Computed values

- 1T-SnSe₂, biaxially strained by +1.5% in the (101̄0) plane, cell otherwise fixed: DFT (LDA) orientationally averaged effective hole mass (harmonic average) 0.430 m0
- NaCeF₄ (I4₁/amd): r²SCAN+U calculated energy band gap 1.90 eV
- Ca4GeN4 (P21/c), holes: r²SCAN + spin-orbit coupling thermopower S with 1e+18 carriers/cm³ at 600 K 771 uV/K, thermopower S with 1e+19 carriers/cm³ at 600 K 572 uV/K, thermopower S with 1e+20 carriers/cm³ at 600 K 375 uV/K, thermopower S with 1e+21 carriers/cm³ at 600 K 185 uV/K
- ordered CdTe₀.₇₅Se₀.₂₅ (P4̄3m), N-on-Te substitution, under the most favorable growth conditions for the defect: r²SCAN+rVV10 with HSE06 band edges formation energy ΔE_f with the Fermi level at the center of the bandgap 2.85 eV
- Ca₂CdOsO₆ (R3): DFT (r2SCAN) product of resistivity and electron mean free path along the least favourable axis 190 ×10⁻¹⁶ Ω m², transport spin polarization P_t 100 %
- Mn₄AlC (I422): hybrid DFT (HSE06) calculated energy band gap 0.00 eV
- Ag₂CuTaS₄ (Pmn2₁): DFT (r2SCAN) Ag-site V_zz -4.36 ×10²¹ V/m², (V_xx − V_yy)/V_zz at the Ag site 0.97, Cu-site V_zz 1.86 ×10²¹ V/m², (V_xx − V_yy)/V_zz at the Cu site 0.07, Cu quadrupolar coupling magnitude 9.90 MHz, highest nuclear quadrupole resonance frequency of copper 4.96 MHz
- NaTl₄Cl₅ (C2/m): r²SCAN+rVV10 m*_DOS (electrons) 0.65 m0, effective density of states at the conduction band edge at 300 K 1.3e+19 cm⁻³, energy of the next conduction band above the lowest one 0.89 eV, effective hole mass 1.3 m0, m_h* (DOS) 2.8 m0, effective density of states for holes at T = 300 K 1.1e+20 cm⁻³
- Mg₂Ni₃Si (R3̄m), (0001) surface plane, top layer Si, then Mg: DFT (r2SCAN) work function Φ 4.14 eV
- Ti₃N₂ (R3̄m), using the Hf₃N₂ cell parameters: PET-OMat-S (machine-learned potential) lowest q = 0 optical phonon frequency ν_opt (minus sign if imaginary) 116.2 cm-1
- FeSe2 (Pa-3), interstitial H: hybrid DFT (HSE06) ε(+1/0) − E_v 1.57 eV, E_c − ε(+1/0) 0.01 eV
- CeCuS₂ (P2₁/c): DFT (r2SCAN) saturation magnetization 0.14 T
- Pd₅InAs (P4/mmm): DFT (r2SCAN) DOS at the Fermi level 0.15 per eV per atom
- K3AcSb2O6 (P-3m1): DFT (r2SCAN) formation energy relative to the convex hull 0.0 meV/atom, atomisation energy per atom 4.48 eV atom⁻¹, density ρ 4.55 g/cm3, formation enthalpy with spin-orbit coupling -2.120 eV atom⁻¹
- LaIr₃Pt₂ (P6/mmm), K-on-La substitution, 1/6 substitution: r²SCAN+rVV10+SOC electronic density of states near the Fermi level (within about 0.4 eV) 0.847 states/eV per atom
- lithiowodginite (LiTa₃O₈), Cl-on-O substitution, Wyckoff site 8f, x = 0.15, y = 0.05, z = 0.06, optimal growth conditions for forming this defect: r²SCAN with HSE06 band edges energy of formation for net charge +1 with the electron chemical potential at the VBM -2.64 eV, energy of formation for net charge 0 with the electron chemical potential at the VBM 1.86 eV, energy of formation for net charge -1 with the electron chemical potential at the VBM 6.66 eV